Formula & Space group & Functional & Result \\
\hline
Sc2ZnSiO6 & P21/c & DFT-PBEsol & volume of the conventional unit cell (Z = 2) 191.0 Å³; volume per atom 9.551 Å³ \\
InCl & Cmcm & PET-OMAD-S (machine-learned potential) & unit cell volume (Z = 4) 221.7 Å³ \\
rock-salt SnSe & Fm-3m & DFT-PBEsol & unit cell volume (8 atoms) 209.8 Å³; volume per atom 26.22 Å³ \\
Co4NiPt4Cu & Cm & DFT-r2SCAN & cell volume 258.8 Å³; number of formula units Z 2 \\
Au3Ag2In2Bi3 & C2/m & DFT-PBE & cell volume V 508.4 Å³; number of formula units Z 2 \\
Zn3S2Se & R3m & DFT (LDA) & volume of the conventional unit cell (hexagonal axes) 360.4 Å³; number of formula units Z 3; volume per atom 20.02 Å³ \\
MnAu2 & I4/mmm & SevenNet-l3i5 (machine-learned potential) & unit cell volume 102.3 Å³; number of atoms in the cell 6 \\
ZrP2Se & Pm & r2SCAN+rVV10 & conventional cell volume 83.64 Å³; number of formula units Z 1; volume per atom 20.91 Å³ \\